Computed values

r2SCAN+U run on hexagonal Ba₃Fe₂RuO₉ [#186] finished: energy above the convex hull = 0.0 meV per atom, N(EF) = 0.38 per eV per atom, bare electronic specific heat coefficient γ = 13.5 mJ/(mol K²), mass per unit volume = 6.34 g cm⁻³
DFT-r2SCAN run on tetragonal ZrTa₄Mn₅ [#123] finished: energy above the convex hull = 60 meV per atom, cohesive energy of the solid = 5.44 eV per atom, N(EF) = 0.36 per eV per atom, bare electronic specific heat coefficient γ = 8.5 mJ/(mol K²), mass per unit volume = 12.52 g cm⁻³, formation energy with SOC = -0.082 eV per atom
DFT-r2SCAN run on hexagonal Zr₆AgAs₂ [#189] finished: energy above the convex hull = 109 meV per atom, cohesive energy of the solid = 5.39 eV per atom, N(EF) = 0.73 per eV per atom, bare electronic specific heat coefficient γ = 15.48 mJ/(mol K²), mass per unit volume = 7.25 g cm⁻³
DFT-r2SCAN run on orthorhombic Nb₁₃Au₃ [#47] finished: energy above the convex hull = 0.0 meV per atom, cohesive energy of the solid = 5.98 eV per atom, N(EF) = 1.03 per eV per atom, bare electronic specific heat coefficient γ = 38.7 mJ/(mol K²), mass per unit volume = 10.42 g cm⁻³, formation energy with SOC = -0.136 eV per atom
DFT-r2SCAN run on HfNbInC [P-3m1] finished: energy above the convex hull = 13 meV per atom, cohesive energy of the solid = 6.37 eV per atom, N(EF) = 0.26 per eV per atom, bare electronic specific heat coefficient γ = 2.40 mJ/(mol K²), mass per unit volume = 9.92 g cm⁻³, formation energy with SOC = -0.670 eV per atom
DFT-r2SCAN run on tetragonal Ta₅AlSi₂ [#140] finished: energy above the convex hull = 0.0 meV per atom, cohesive energy of the solid = 7.18 eV per atom, N(EF) = 0.20 per eV per atom, bare electronic specific heat coefficient γ = 3.84 mJ/(mol K²), mass per unit volume = 12.66 g cm⁻³, formation energy with SOC = -0.601 eV per atom
DFT-r2SCAN run on La2Pd5Al3 [Ibam] finished: energy above the convex hull = 46 meV per atom, cohesive energy of the solid = 4.78 eV per atom, N(EF) = 0.53 per eV per atom, bare electronic specific heat coefficient γ = 12.6 mJ/(mol K²), mass per unit volume = 7.60 g cm⁻³
DFT-r2SCAN run on Ca2Ga6Al [P-3m1] finished: energy above the convex hull = 45 meV per atom, cohesive energy of the solid = 3.16 eV per atom, N(EF) = 0.32 per eV per atom, bare electronic specific heat coefficient γ = 6.84 mJ/(mol K²), mass per unit volume = 4.97 g cm⁻³
DFT-r2SCAN run on orthorhombic CaAuGa [#62] finished: energy above the convex hull = 7 meV per atom, cohesive energy of the solid = 3.55 eV per atom, N(EF) = 0.41 per eV per atom, bare electronic specific heat coefficient γ = 2.88 mJ/(mol K²), mass per unit volume = 8.01 g cm⁻³, formation energy with SOC = -0.790 eV per atom
DFT-r2SCAN run on Sr2PtCu [P21/m] finished: energy above the convex hull = 2 meV per atom, cohesive energy of the solid = 3.83 eV per atom, N(EF) = 0.36 per eV per atom, bare electronic specific heat coefficient γ = 3.40 mJ/(mol K²), mass per unit volume = 6.65 g cm⁻³, formation energy with SOC = -0.511 eV per atom
DFT-r2SCAN run on rhombohedral ThTiPt₄Al₂ [#166] finished: energy above the convex hull = 0.0 meV per atom, cohesive energy of the solid = 6.24 eV per atom, N(EF) = 0.34 per eV per atom, bare electronic specific heat coefficient γ = 6.40 mJ/(mol K²), mass per unit volume = 13.08 g cm⁻³, formation energy with SOC = -1.160 eV per atom
DFT-r2SCAN run on orthorhombic La₂PdZrS₅ [#36] finished: energy above the convex hull = 72 meV per atom, cohesive energy of the solid = 5.58 eV per atom, N(EF) = 0.06 per eV per atom, bare electronic specific heat coefficient γ = 1.26 mJ/(mol K²), mass per unit volume = 5.43 g cm⁻³
DFT-r2SCAN run on Y3Os2O10 [P-1] finished: energy above the convex hull = 36 meV per atom, cohesive energy of the solid = 6.31 eV per atom, N(EF) = 0.08 per eV per atom, bare electronic specific heat coefficient γ = 2.9 mJ/(mol K²), mass per unit volume = 7.53 g cm⁻³, formation energy with SOC = -2.510 eV per atom
DFT-r2SCAN run on tetragonal LaNiBC [#129] finished: energy above the convex hull = 61 meV per atom, cohesive energy of the solid = 5.99 eV per atom, N(EF) = 0.24 per eV per atom, bare electronic specific heat coefficient γ = 2.24 mJ/(mol K²), mass per unit volume = 6.60 g cm⁻³
DFT-r2SCAN run on tetragonal Pd₉In₂Bi [#123] finished: energy above the convex hull = 13 meV per atom, cohesive energy of the solid = 4.08 eV per atom, N(EF) = 0.56 per eV per atom, bare electronic specific heat coefficient γ = 15.7 mJ/(mol K²), mass per unit volume = 11.8 g cm⁻³, formation energy with SOC = -0.393 eV per atom
DFT-r2SCAN run on trigonal KRu₂O₆ [#162] finished: energy above the convex hull = 36 meV per atom, cohesive energy of the solid = 4.58 eV per atom, N(EF) = 0.19 per eV per atom, bare electronic specific heat coefficient γ = 4.05 mJ/(mol K²), mass per unit volume = 4.12 g cm⁻³
DFT-r2SCAN run on tetragonal CaMg₉Rh₂ [#141] finished: energy above the convex hull = 55 meV per atom, cohesive energy of the solid = 2.58 eV per atom, N(EF) = 0.42 per eV per atom, bare electronic specific heat coefficient γ = 12.0 mJ/(mol K²), mass per unit volume = 3.03 g cm⁻³
DFT-r2SCAN run on tetragonal Y₅Ag₃ [#123] finished: energy above the convex hull = 20 meV per atom, cohesive energy of the solid = 3.88 eV per atom, N(EF) = 0.62 per eV per atom, bare electronic specific heat coefficient γ = 11.68 mJ/(mol K²), mass per unit volume = 6.06 g cm⁻³
r2SCAN+rVV10 run on tetragonal YSnOSe₂ [#129] finished: energy above the convex hull = 34 meV per atom, cohesive energy of the solid = 5.14 eV per atom, N(EF) = 0.12 per eV per atom, bare electronic specific heat coefficient γ = 1.40 mJ/(mol K²), mass per unit volume = 5.70 g cm⁻³, formation energy with SOC = -1.926 eV per atom
DFT-r2SCAN run on TbNiSn [Pnma] (remark: 4f levels left out) finished: energy above the convex hull = 0.0 meV per atom, N(EF) = 0.56 per eV per atom, bare electronic specific heat coefficient γ = 3.96 mJ/(mol K²), mass per unit volume = 9.17 g cm⁻³, formation energy with SOC = -0.710 eV per atom
DFT-r2SCAN run on tetragonal YZr₂Ga₄ [#139] finished: energy above the convex hull = 123 meV per atom, cohesive energy of the solid = 4.46 eV per atom, N(EF) = 0.72 per eV per atom, bare electronic specific heat coefficient γ = 11.83 mJ/(mol K²), mass per unit volume = 6.56 g cm⁻³
DFT-r2SCAN run on tetragonal CoZnGe [#129] finished: energy above the convex hull = 37 meV per atom, cohesive energy of the solid = 3.40 eV per atom, N(EF) = 0.43 per eV per atom, bare electronic specific heat coefficient γ = 3.06 mJ/(mol K²), mass per unit volume = 7.96 g cm⁻³
DFT-r2SCAN run on half-Heusler MnPdTe finished: energy above the convex hull = 58 meV per atom, cohesive energy of the solid = 3.66 eV per atom, N(EF) = 0.02 per eV per atom, bare electronic specific heat coefficient γ = 0.15 mJ/(mol K²), mass per unit volume = 7.61 g cm⁻³, formation energy with SOC = -0.453 eV per atom
DFT-r2SCAN run on tetragonal Pt₃ZnAl₂ [#123] finished: energy above the convex hull = 61 meV per atom, cohesive energy of the solid = 5.18 eV per atom, N(EF) = 0.36 per eV per atom, bare electronic specific heat coefficient γ = 5.10 mJ/(mol K²), mass per unit volume = 13.63 g cm⁻³, formation energy with SOC = -0.861 eV per atom
r2SCAN+U run on K2PuTa2O7 [I4/mmm] finished: energy above the convex hull = 34 meV per atom, N(EF) = 0.30 per eV per atom, bare electronic specific heat coefficient γ = 8.4 mJ/(mol K²), mass per unit volume = 7.66 g cm⁻³, Fermi-level density of states g(EF) in the presence of SOC = 0.30 per eV per atom
DFT-r2SCAN run on monoclinic Ba₄RhSb [#15] finished: energy above the convex hull = 99 meV per atom, cohesive energy of the solid = 3.29 eV per atom, N(EF) = 0.63 per eV per atom, bare electronic specific heat coefficient γ = 8.94 mJ/(mol K²), mass per unit volume = 5.12 g cm⁻³, formation energy with SOC = -0.605 eV per atom
DFT-r2SCAN run on orthorhombic Pd₅Zn₂In [#55] finished: energy above the convex hull = 50 meV per atom, cohesive energy of the solid = 3.75 eV per atom, N(EF) = 0.25 per eV per atom, bare electronic specific heat coefficient γ = 4.72 mJ/(mol K²), mass per unit volume = 10.65 g cm⁻³
DFT-r2SCAN run on cubic RbNpO₃ [#221] finished: energy above the convex hull = 53 meV per atom, cohesive energy of the solid = 5.67 eV per atom, N(EF) = 0.11 per eV per atom, bare electronic specific heat coefficient γ = 1.30 mJ/(mol K²), mass per unit volume = 7.69 g cm⁻³, formation energy with SOC = -2.982 eV per atom
DFT-r2SCAN run on trigonal NaSrZnF₆ [#149] finished: energy above the convex hull = 64 meV per atom, cohesive energy of the solid = 3.97 eV per atom, N(EF) = 0.88 per eV per atom, bare electronic specific heat coefficient γ = 18.63 mJ/(mol K²), mass per unit volume = 3.64 g cm⁻³
DFT-r2SCAN run on BaLaPt8B2 [P6/mmm] finished: energy above the convex hull = 33 meV per atom, cohesive energy of the solid = 6.07 eV per atom, N(EF) = 0.24 per eV per atom, bare electronic specific heat coefficient γ = 6.8 mJ/(mol K²), mass per unit volume = 15.13 g cm⁻³, formation energy with SOC = -0.716 eV per atom
DFT-r2SCAN run on tetragonal Ti₂TaZn₂ [#139] finished: energy above the convex hull = 108 meV per atom, cohesive energy of the solid = 4.16 eV per atom, N(EF) = 0.68 per eV per atom, bare electronic specific heat coefficient γ = 8.00 mJ/(mol K²), mass per unit volume = 8.42 g cm⁻³, formation energy with SOC = -0.106 eV per atom
DFT-r2SCAN run on orthorhombic Ni₂Pd₂Cu [#65] finished: energy above the convex hull = 114 meV per atom, cohesive energy of the solid = 4.22 eV per atom, N(EF) = 0.99 per eV per atom, bare electronic specific heat coefficient γ = 11.70 mJ/(mol K²), mass per unit volume = 10.3 g cm⁻³